crystal  space group  theory  remark  result
orthorhombic Ba<sub>4</sub>InIrO<sub>8</sub> (barium indium iridium oxide)  Cmmm, orthorhombic  DFT (r2SCAN)  -  mean field temperature 22 K; Curie Weiss temperature -24 K
orthorhombic Sr<sub>3</sub>Cu<sub>2</sub>O<sub>5</sub> (strontium copper oxide)  Immm, orthorhombic  DFT (r2SCAN)  -  mean field temperature 430 K; Curie Weiss temperature -297 K; magnon bandwidth 401 meV; fastest magnon speed 230 km/s
orthorhombic ZrTi<sub>2</sub>Ge (zirconium titanium germanide)  Cmcm, orthorhombic  DFT (r2SCAN)  The state that began with all its spins parallel has lost its moments, and lies 13 meV per spin above this order in r2SCAN, which is far less than parallel spins do in the model. So its spins don't follow the model, and none of these values can be relied on  mean field temperature 330 K; Curie Weiss temperature -93 K
tetragonal VRh<sub>2</sub>Pd intermetallic  P4/mmm, tetragonal  DFT (r2SCAN)  -  mean field temperature 227 K
MnAlGeO5  Pnnm  DFT (r2SCAN)  -  mean field temperature 281 K; slowest magnon speed 7.6 km/s
trigonal Sc<sub>9</sub>Sn<sub>3</sub>N<sub>2</sub> (scandium tin nitride)  P-3m1, trigonal  DFT (r2SCAN)  -  mean field temperature 340 K; Curie Weiss temperature 340 K
monoclinic Ca<sub>2</sub>Fe(BO<sub>3</sub>)<sub>2</sub>  C2/m, monoclinic  r2SCAN+U  -  mean field temperature 26 K; Curie Weiss temperature -23 K
rhombohedral SrNi<sub>2</sub>Ir intermetallic  R3m, rhombohedral  DFT (r2SCAN)  -  mean field temperature 184 K; Curie Weiss temperature 179 K; magnon bandwidth 344 meV
Ca5MnO6  C2/m  r2SCAN+U  -  mean field temperature 1.3 K; Curie Weiss temperature -1.8 K; magnon bandwidth 0.16 meV; fastest magnon speed 0.15 km/s; slowest magnon speed 0.00 km/s
monoclinic NaNiZr<sub>2</sub>F<sub>11</sub> (sodium nickel zirconium fluoride)  C2/m, monoclinic  r2SCAN+U  -  mean field temperature 2.1 K; Curie Weiss temperature -2.2 K
tetragonal Mo<sub>5</sub>CrGa<sub>2</sub> intermetallic  P-4m2, tetragonal  DFT (r2SCAN)  -  mean field temperature 306 K; Curie Weiss temperature 306 K; magnon bandwidth 170 meV
orthorhombic Sr<sub>2</sub>GdCu<sub>2</sub>GaO<sub>7</sub>  Ima2, orthorhombic  DFT (r2SCAN)  -  mean field temperature 371 K; Curie Weiss temperature -13 K; magnon bandwidth 429 meV